DFT results

HSE06 run on CoPtNi3 (R3m), (11-20) surface, 6.4 Å film finished: net magnetic moment μ = 1.02 Bohr magnetons per atom
r²SCAN run on Hf2N2Te (P-3m1, No. 164) finished: net magnetic moment μ = 0.00 Bohr magnetons per atom
r²SCAN run on CsV2OS2 (P4/mmm, No. 123) finished: net magnetic moment μ = 0.00 Bohr magnetons per atom
r²SCAN run on Bi2MnO6 (P312, No. 149) finished: net magnetic moment μ = 0.00 Bohr magnetons per atom
r²SCAN run on Ca2FeN2 (Pnma, No. 62) finished: net magnetic moment μ = 0.00 Bohr magnetons per atom
r²SCAN run on K2Ag2TeO6 (C2/m, No. 12) finished: net magnetic moment μ = 0.00 Bohr magnetons per atom
r²SCAN run on La3Y4 (I4/mmm, No. 139) finished: net magnetic moment μ = 0.00 Bohr magnetons per atom
r²SCAN run on YMg2Co9 (R-3m, No. 166) finished: net magnetic moment μ = 1.19 Bohr magnetons per atom